Calculated properties

## Ca-Cu-Zn compound CaCu₉Zn₂ [I4₁/amd]
r2SCAN results
absorption of a small sphere in water (400 to 700 nm): 23 μm²/μm³
absorption of a small sphere in water (700 to 1350 nm): 1.6 μm²/μm³

## CuAuO₂ (copper gold oxide) [I4₁22]
r2SCAN results
absorption of a small sphere in water (400 to 700 nm): 10 μm²/μm³
absorption of a small sphere in water (700 to 1350 nm): 16 μm²/μm³

## Rh3Zn2Ga [Cmmm]
r2SCAN results
absorption of a small sphere in water (400 to 700 nm): 18 μm²/μm³
absorption of a small sphere in water (700 to 1350 nm): 8.3 μm²/μm³

## TmCo₂Ge₂ (thulium cobalt germanide) [I4/mmm]
r2SCAN results
absorption of a small sphere in water (400 to 700 nm): 17 μm²/μm³
absorption of a small sphere in water (700 to 1350 nm): 6.3 μm²/μm³